AgMnP2O7 in P21/c, no. 14
functional: r²SCAN+U
formation energy: -2.1 eV/atom

orthorhombic GeS (100)/tetragonal AlInP2 (100) [zincblende (110)] junction
functional: r²SCAN+rVV10
work of separation W_sep: 0.41 J/m^2
shortest interfacial contact distance: 2.38 Å
dipole-induced potential shift at the interface: -0.28 eV

NiCoP2O7 in C2
functional: r²SCAN+U
volume per atom: 11 Å³/atom

C20H20F6PS12 in P1, no. 1
functional: r²SCAN+rVV10
minimum C–H interatomic distance: 1.08 Å
C–C nearest-neighbor distance: 1.34 Å
minimum P–F interatomic distance: 1.61 Å
minimum C–S interatomic distance: 1.73 Å

Mn6Ge2B in Fm-3m
functional: r2SCAN
crystallographic density Dx: 6.61 g/cm3
atomisation energy per atom: 3.80 eV/atom
total DOS at the Fermi energy: 0.563 per eV per atom

Hg2Mn2SeTe3 in P3m1, no. 156
functional: PBEsol
volume per atom: 31 Å³/atom

Ta2Nb2C3 in C2/m, no. 12
functional: r2SCAN
ε2 at 3 eV excluding the intraband (Drude) term: 17
ε2 at 5 eV excluding the intraband (Drude) term: 11

half-Heusler TiPtGe, H interstitial
functional: r²SCAN with HSE06 band edges
PL FWHM (300 K, electron capture, initial charge 0): 0.20 eV

KAg2F6 in P4/mmm, no. 123
functional: r2SCAN
formation energy: -1.7 eV/atom

LaZn3As3 in Pnma, La on Zn's site, site 4c at 0.05 0.25 0.77, in the growth that favours it most
functional: r²SCAN with HSE06 band edges
remark: further charges may be stable
defect formation energy at the valence band maximum (q = +1): 1.32 eV
defect formation energy at the valence band maximum (q = 0): 1.76 eV

C24H22N4O6 in P-1, no. 2
functional: r²SCAN+rVV10 shifted to the HSE06 gap
calculated absorption threshold measured from the band-gap energy: 0.10 eV
threshold energy for direct absorption of 10 per micrometer: 3.18 eV
coefficient of direct absorption for 589 nm light: 0.00 per μm
ideal PCE at 0.5 μm absorber thickness (direct transitions only): 6.2 %

SrPu2S4 in Cmcm, no. 63
functional: r²SCAN+rVV10
largest sphere-integrated spin magnetic moment: 4.65 Bohr magnetons
total energy of the lowest non-AM ordering minus that of the lowest AM ordering: -14 meV per magnetic atom